Calculated properties

* RhY6O12 in R-3: DFT (r2SCAN) energy lowering from the most stable collinear to a spiral spin structure 0.0 meV per magnetic atom, spin rotation per unit length along the spiral propagation direction 0 ° per nm, deviation from collinearity of the nearest mutually rotated spins in the spin spiral 0.00 °, fraction of the spin-twist energy cost canceled by competing exchange interactions 30 %
* Cu3TiO4 in C2/m: r2SCAN+U energy lowering from the most stable collinear to a spiral spin structure 0.0 meV per magnetic atom, spin rotation per unit length along the spiral propagation direction 0 ° per nm, deviation from collinearity of the nearest mutually rotated spins in the spin spiral 0.00 °